Computed values

When CaAuP (space group #194) is calculated with DFT (PBEsol), the wavenumber of the lowest-lying optical phonon at the Brillouin zone centre (negative if imaginary) is 59.39 1/cm.

When AgTlS (space group #129) is calculated with rev-vdW-DF2, the wavenumber of the lowest-lying optical phonon at the Brillouin zone centre (negative if imaginary) is 37.13 1/cm.

We ran DFT (r2SCAN) on K2GeCl6 (space group #87) (strained +4.5% in shear between [100] and [001]) and found that its wavenumber of the lowest-lying optical phonon at the Brillouin zone centre (negative if imaginary) is 28.15 1/cm, its one-third of the trace of the high-frequency dielectric tensor is 2.831 and its directionally averaged long-wavelength refractive index is 1.683.

When IrPtCuAl3 (space group Pmm2) is calculated with PET-OMat-S (machine-learned potential), the wavenumber of the lowest-lying optical phonon at the Brillouin zone centre (negative if imaginary) is -140.4 1/cm.

We ran DFT (LDA) on CsGaSbH (space group P3m1) and found that its wavenumber of the lowest-lying optical phonon at the Brillouin zone centre (negative if imaginary) is 66.61 1/cm.

When RbKP2F8 (space group C2) (on the lattice of RbKAs2F8) is calculated with DFT (r2SCAN), the wavenumber of the lowest-lying optical phonon at the Brillouin zone centre (negative if imaginary) is 39.26 1/cm, the one-third of the trace of the high-frequency dielectric tensor is 2.014 and the directionally averaged long-wavelength refractive index is 1.419.

When ordered In0.5Ga0.5S0.5Te0.5 (space group #164) (ε_biax = -1.5% in the (0001) plane) is calculated with PET-MAD-S 1.6+D3(BJ) (machine-learned potential), the wavenumber of the lowest-lying optical phonon at the Brillouin zone centre (negative if imaginary) is 20.66 1/cm.

When ZrPd2Ga (space group Fm-3m) is calculated with DFT (LDA), the wavenumber of the lowest-lying optical phonon at the Brillouin zone centre (negative if imaginary) is 77.01 1/cm.

When H-type La2Si2O7 (uniaxial [010] strain of +0.75%) is calculated with DFT (PBEsol), the wavenumber of the lowest-lying optical phonon at the Brillouin zone centre (negative if imaginary) is 46.52 1/cm, the one-third of the trace of the high-frequency dielectric tensor is 3.749 and the directionally averaged long-wavelength refractive index is 1.936. In the lab, unstrained La2Si2O7 (phase not stated) shows a refractive index of 1.762 (at 589 nm, greatest principal value).

When ScNiAs (space group #216) (ε_biax = -1% in the (001) plane) is calculated with DFT (r2SCAN), the wavenumber of the lowest-lying optical phonon at the Brillouin zone centre (negative if imaginary) is 209.6 1/cm, the average lattice thermal conductivity at 300 K is 15.96 W/mK, the basal-plane (⊥ c) lattice thermal conductivity at T = 300 K is 16.27 W/mK, the c-axis phonon thermal conductivity κph at T = 300 K is 15.33 W/mK and the orientation-averaged phonon thermal conductivity at 300 K for isotopically pure material is 16.47 W/mK.

We ran DFT (PBEsol) on KCuH2 (space group #12) (uniaxial [001] strain of +3%, laterally clamped) and found that its wavenumber of the lowest-lying optical phonon at the Brillouin zone centre (negative if imaginary) is 62.71 1/cm, its one-third of the trace of the high-frequency dielectric tensor is 4.575 and its directionally averaged long-wavelength refractive index is 2.139.

When CdI2-type SiS2 is calculated with HSE06+D3(BJ), the wavenumber of the lowest-lying optical phonon at the Brillouin zone centre (negative if imaginary) is 251.4 1/cm.